Computed values

Task: estimate the r2SCAN+U result for Ca$_{2}$TiVO$_{6}$ [C2/m, monoclinic].
Answer: mean Bader basin volume (Ca) 11.4 Å³, mean Bader basin volume (Ti) 6.6 Å³, mean Bader basin volume (V) 6.6 Å³ and mean Bader basin volume (O) 12.3 Å³

Q: What does DFT (r2SCAN) give for Nb$_{5}$Ru$_{6}$Pd [Immm, orthorhombic]?
A: The mean Bader basin volume (Nb) is 12.8 Å³, the mean Bader basin volume (Ru) is 17.7 Å³ and the mean Bader basin volume (Pd) is 16.5 Å³.

Q: What does r2SCAN+rVV10 give for Sn3Se [Pmm2]?
A: The mean Bader basin volume (Sn) is 26.5 Å³ and the mean Bader basin volume (Se) is 29.6 Å³.

Task: estimate the DFT (r2SCAN) result for Sc$_{3}$Ru$_{2}$Pd [P4/mmm, tetragonal].
Answer: mean Bader basin volume (Sc) 10.3 Å³, mean Bader basin volume (Ru) 23.2 Å³ and mean Bader basin volume (Pd) 23.3 Å³

Task: estimate the r2SCAN+rVV10 result for CsSc$_{2}$Cl$_{7}$ [P2$_{1}$/m, monoclinic].
Answer: mean Bader basin volume (Cs) 37.7 Å³, mean Bader basin volume (Sc) 9.6 Å³ and mean Bader basin volume (Cl) 31.3 Å³

Q: What does DFT (r2SCAN) give for Nb$_{3}$Mo$_{3}$Si$_{2}$ [R32, rhombohedral]?
A: The mean Bader basin volume (Nb) is 14.1 Å³, the mean Bader basin volume (Mo) is 16.2 Å³ and the mean Bader basin volume (Si) is 16.4 Å³.

Q: What does DFT (r2SCAN) give for LaCuPO [P4/nmm, tetragonal]?
A: The mean Bader basin volume (La) is 19.2 Å³, the mean Bader basin volume (Cu) is 12.9 Å³, the mean Bader basin volume (P) is 23.0 Å³ and the mean Bader basin volume (O) is 13.1 Å³.

Task: estimate the DFT (r2SCAN) result for NiPd$_{6}$Ag$_{2}$ [Fmmm, orthorhombic].
Answer: mean Bader basin volume (Ni) 11.7 Å³, mean Bader basin volume (Pd) 15.6 Å³ and mean Bader basin volume (Ag) 15.0 Å³

Task: estimate the DFT (r2SCAN) result for La$_{3}$RhIn$_{3}$Pb$_{2}$ [P-62m, hexagonal].
Answer: mean Bader basin volume (La) 24.8 Å³, mean Bader basin volume (Rh) 24.4 Å³, mean Bader basin volume (In) 25.9 Å³ and mean Bader basin volume (Pb) 36.2 Å³

Task: estimate the r2SCAN+rVV10 result for Na3As-type Rb$_{3}$Sb.
Answer: mean Bader basin volume (Rb) 35.8 Å³ and mean Bader basin volume (Sb) 79.8 Å³

Task: estimate the DFT (r2SCAN) result for Sc$_{4}$Hf$_{2}$C$_{3}$S$_{3}$ [C2/c, monoclinic].
Answer: mean Bader basin volume (Sc) 9.8 Å³, mean Bader basin volume (Hf) 12.3 Å³, mean Bader basin volume (C) 16.8 Å³ and mean Bader basin volume (S) 22.5 Å³

Q: What does DFT (r2SCAN) give for Mg$_{6}$AuGa [I4/mmm, tetragonal]?
A: The mean Bader basin volume (Mg) is 13.7 Å³, the mean Bader basin volume (Au) is 42.9 Å³ and the mean Bader basin volume (Ga) is 34.8 Å³.

Q: What does r2SCAN+rVV10 give for InSb3 [Amm2]?
A: The mean Bader basin volume (In) is 24.2 Å³ and the mean Bader basin volume (Sb) is 31.3 Å³.

Task: estimate the DFT (r2SCAN) result for Nd$_{2}$AlGe$_{6}$ [C2/m, monoclinic].
Answer: mean Bader basin volume (Nd) 20.6 Å³, mean Bader basin volume (Al) 8.8 Å³ and mean Bader basin volume (Ge) 23.5 Å³

Q: What does r2SCAN+U give for Ag$_{3}$Ni$_{2}$RhO$_{6}$ [C2/m, monoclinic]?
A: The mean Bader basin volume (Ag) is 15.8 Å³, the mean Bader basin volume (Ni) is 8.2 Å³, the mean Bader basin volume (Rh) is 10.5 Å³ and the mean Bader basin volume (O) is 10.3 Å³.

Task: estimate the DFT (r2SCAN) result for Mg$_{2}$SbSe [R-3m, rhombohedral].
Answer: mean Bader basin volume (Mg) 6.5 Å³, mean Bader basin volume (Sb) 42.7 Å³ and mean Bader basin volume (Se) 35.7 Å³

Q: What does r2SCAN+rVV10 give for FrBaPS$_{4}$ [Pnma, orthorhombic]?
A: The mean Bader basin volume (Fr) is 40.0 Å³, the mean Bader basin volume (Ba) is 26.8 Å³, the mean Bader basin volume (P) is 9.8 Å³ and the mean Bader basin volume (S) is 31.2 Å³.

Task: estimate the r2SCAN+rVV10 result for CsKSiSe$_{2}$S [C2/m, monoclinic].
Answer: mean Bader basin volume (Cs) 38.9 Å³, mean Bader basin volume (K) 22.8 Å³, mean Bader basin volume (Si) 7.4 Å³, mean Bader basin volume (Se) 44.1 Å³ and mean Bader basin volume (S) 34.8 Å³

Task: estimate the DFT (r2SCAN) result for SrLa5In6 [Immm].
Answer: mean Bader basin volume (Sr) 20.8 Å³, mean Bader basin volume (La) 26.7 Å³ and mean Bader basin volume (In) 37.0 Å³

Q: What does r2SCAN+rVV10 give for SrIrCl6 [C2/c]?
A: The mean Bader basin volume (Sr) is 18.3 Å³, the mean Bader basin volume (Ir) is 14.0 Å³ and the mean Bader basin volume (Cl) is 27.0 Å³.

Task: estimate the DFT (r2SCAN) result for Pd$_{2}$Pt$_{7}$GaSb$_{2}$ [Cmmm, orthorhombic].
Answer: mean Bader basin volume (Pd) 15.8 Å³, mean Bader basin volume (Pt) 17.4 Å³, mean Bader basin volume (Ga) 10.0 Å³ and mean Bader basin volume (Sb) 17.2 Å³

Q: What does DFT (r2SCAN) give for Cs$_{2}$RbHgH$_{5}$ [I4/mcm, tetragonal]?
A: The mean Bader basin volume (Cs) is 39.0 Å³, the mean Bader basin volume (Rb) is 33.0 Å³, the mean Bader basin volume (Hg) is 30.8 Å³ and the mean Bader basin volume (H) is 14.8 Å³.

Task: estimate the r2SCAN+rVV10 result for SrCaSn$_{2}$Cl$_{8}$ [P-1, triclinic].
Answer: mean Bader basin volume (Sr) 19.4 Å³, mean Bader basin volume (Ca) 13.5 Å³, mean Bader basin volume (Sn) 24.1 Å³ and mean Bader basin volume (Cl) 33.7 Å³

Q: What does r2SCAN+rVV10 give for BiAs [Fm-3m, cubic]?
A: The mean Bader basin volume (Bi) is 26.1 Å³ and the mean Bader basin volume (As) is 26.9 Å³.

Q: What does DFT (r2SCAN) give for Hf$_{3}$PtCu$_{2}$Zn$_{3}$ [P-62m, hexagonal]?
A: The mean Bader basin volume (Hf) is 14.5 Å³, the mean Bader basin volume (Pt) is 22.1 Å³, the mean Bader basin volume (Cu) is 18.0 Å³ and the mean Bader basin volume (Zn) is 14.7 Å³.

Task: estimate the r2SCAN+U result for PbMn7O12 [Im-3].
Answer: mean Bader basin volume (Pb) 16.8 Å³, mean Bader basin volume (Mn) 8.0 Å³ and mean Bader basin volume (O) 11.2 Å³

Q: What does DFT (r2SCAN) give for BaMgPt [P4/nmm, tetragonal]?
A: The mean Bader basin volume (Ba) is 30.6 Å³, the mean Bader basin volume (Mg) is 7.1 Å³ and the mean Bader basin volume (Pt) is 43.8 Å³.

Q: What does DFT (r2SCAN) give for beta-TaRu?
A: The mean Bader basin volume (Ta) is 13.5 Å³ and the mean Bader basin volume (Ru) is 18.0 Å³.

Q: What does DFT (r2SCAN) give for Au$_{3}$Al [Immm, orthorhombic]?
A: The mean Bader basin volume (Au) is 20.2 Å³ and the mean Bader basin volume (Al) is 6.8 Å³.

Q: What does DFT (r2SCAN) give for BaYAgO$_{3}$ [P2$_{1}$/m, monoclinic]?
A: The mean Bader basin volume (Ag) is 26.1 Å³, the mean Bader basin volume (Ba) is 25.6 Å³, the mean Bader basin volume (Y) is 12.9 Å³ and the mean Bader basin volume (O) is 15.6 Å³.

Task: estimate the DFT (r2SCAN) result for Ca$_{3}$Pd$_{2}$Ge$_{3}$ [Cmcm, orthorhombic].
Answer: mean Bader basin volume (Ca) 14.1 Å³, mean Bader basin volume (Pd) 24.5 Å³ and mean Bader basin volume (Ge) 25.9 Å³

Task: estimate the r2SCAN+U result for MnMoO4 [Cmcm].
Answer: mean Bader basin volume (Mn) 9.8 Å³, mean Bader basin volume (Mo) 11.2 Å³ and mean Bader basin volume (O) 15.9 Å³